La2PdO5 [I4/m] / r²SCAN / log moment slope with log volume 0.08 / hydrostatic bulk modulus 125 GPa
Ca4Ag3F12 [Im-3] / r²SCAN / log moment slope with log volume 0.05 / hydrostatic bulk modulus 70.4 GPa
ordered Zr₀.₅Ti₂.₅Co₂ [P4/mmm] / r²SCAN / log moment slope with log volume 1.86 / hydrostatic bulk modulus 138 GPa
Nb₂CoSi₂ [Immm] / r²SCAN / log moment slope with log volume 15.5 / hydrostatic bulk modulus 215 GPa
Sr8Rh3IrO16 [I-4] / r²SCAN / log moment slope with log volume 0.11
FePd₄Ag₂ [R3̄m] / r²SCAN / log moment slope with log volume 0.38 / hydrostatic bulk modulus 152 GPa
TiCu₃Zn₄ [P4/mmm] / r²SCAN / log moment slope with log volume 1.94 / hydrostatic bulk modulus 123 GPa
Sc10Sb3Te3 [P-62m] / r²SCAN / log moment slope with log volume 1.15 / hydrostatic bulk modulus 76.9 GPa